Simulation summary

monoclinic Ag6Te2Se (C2/m) was studied in r2SCAN, where its distance to the convex hull equals 32 meV/atom, its cohesive energy of the solid equals 2.78 eV/atom, its D(EF) equals 0.008 per eV per atom, its unrenormalized Sommerfeld coefficient γ0 equals 0.171 mJ/(mol K²), its crystal density equals 7.68 g/cm^3 and its formation energy E_f calculated with spin–orbit coupling (SOC) equals -0.075 eV/atom.